Simulation summary

HSE gives a F_O center in α-zinc pyrovanadate (8f site at (0.22, 0.42, 0.11)) a (+/0) level relative to the valence band maximum of 2.33 eV and a (+/0) level's depth below the conduction band minimum of 1.71 eV.
r2SCAN with spin–orbit coupling predicts that electrons in RbBrO3 (rubidium bromate) [R3m, #160] has a Seebeck coefficient α for a doping density of 1e+18/cm³ at 900 K of -668 μV K⁻¹, a Seebeck coefficient α for a doping density of 1e+19/cm³ at 900 K of -471 μV K⁻¹, a Seebeck coefficient α for a doping density of 1e+20/cm³ at 900 K of -282 μV K⁻¹ and a Seebeck coefficient α for a doping density of 1e+21/cm³ at 900 K of -135 μV K⁻¹.
r2SCAN+rVV10 predicts that C7H14ClNS2Sn [P-1] has an electron effective mass at 8° from [110] of 3.0 mₑ and an electron effective mass at 18° from [1−10] of 8.4 mₑ.
HSE gives SrFI [P4/nmm] a calculated lowest direct band-gap energy E_dir of 5.524 eV.